Calculations on rock-salt ZrC with MACE-MPA-0 (machine-learned potential) yield a unit cell volume of 105.8 Å³ and a number of atoms in the cell of 8. Calculations on Sc5Pd in C2/m, monoclinic with HSE yield a cell volume V (Z = 2) of 273.6 Å³. With HSE, we obtain for Co3Si in Fm-3m, cubic a conventional cell volume of 174.7 Å³ and a number of atoms in the cell of 16. With SevenNet-l3i5+D3(BJ) (machine-learned potential), we obtain for In2AlN3 in P3m1, trigonal a unit cell volume of 83.70 Å³ and a number of formula units Z of 1.